Calculated properties

Task: estimate the PET-OMat-S (machine-learned potential) result for body-centered cubic tungsten.
Answer: cell volume V 32.34 Å³ and number of atoms in the cell 2

Q: What does r2SCAN+U give for BaNi(CO3)2 (R-3m)?
A: The unit-cell volume (hexagonal axes, Z = 3) is 362.4 Å³.

Task: estimate the HSE06+D3 result for rhombohedral HfSHBr (R3m).
Answer: volume of the unit cell (hexagonal axes, Z = 3) 212.6 Å³ and volume per atom 17.72 Å³

Task: estimate the PET-MAD-S 1.6 (machine-learned potential) result for hexagonal Ga₃PAs₂ (P6₃mc).
Answer: unit-cell volume (Z = 2) 263.3 Å³ and volume per atom 21.94 Å³

Q: What does PBEsol give for trigonal CdPbSSe (P3m1)?
A: The cell volume is 124.4 Å³ and the number of atoms in the cell is 4.

Q: What does WC give for Sr2AgO2Br (R-3m)?
A: The volume of the conventional unit cell (hexagonal axes) is 405.7 Å³ and the number of atoms in the cell is 18.

Q: What does r²SCAN give for TlGaTe2 (I4/mcm)?
A: The volume of the unit cell is 508.2 Å³ and the number of atoms in the cell is 16.

Task: estimate the PET-MAD-S 1.6 (machine-learned potential) result for PbHgSe2 (P3m1).
Answer: unit cell volume 120.8 Å³ and number of atoms in the cell 4

Q: What does r2SCAN+D3(BJ) give for monoclinic TiHfS₂Se₂ (C2/m)?
A: The volume of the conventional unit cell is 266.0 Å³ and the number of formula units Z is 2.

Task: estimate the PET-OMat-S (machine-learned potential) result for orthorhombic Hf₂Sc₅LuN₈ (Immm).
Answer: unit-cell volume 376.2 Å³ and number of atoms in the cell 32

Q: What does PBEsol give for tetragonal Zn₅Ag₂Ni (I4/mmm)?
A: The cell volume V is 221.3 Å³ and the number of atoms in the cell is 16.

Q: What does HISS give for Hg2Zn5S7 (R3m)?
A: The unit-cell volume (hexagonal axes, Z = 3) is 888.7 Å³ and the volume per atom is 21.16 Å³.

Task: estimate the r²SCAN result for cubic Al₃Fe₂Si (Fd3̄m).
Answer: volume of the conventional unit cell 1235 Å³ and number of atoms in the cell 96

Task: estimate the PBEsol result for monoclinic Au₂PtLa₈ (C2/m).
Answer: conventional cell volume (Z = 2) 636.9 Å³

Task: estimate the r2SCAN+rVV10 result for triclinic C₁₀H₁₂S₄ (P1̄).
Answer: unit cell volume (26 atoms) 270.1 Å³

Q: What does r2SCAN+rVV10 give for Au(O2)F4 (P-1)?
A: The cell volume is 99.82 Å³ and the number of formula units Z is 1.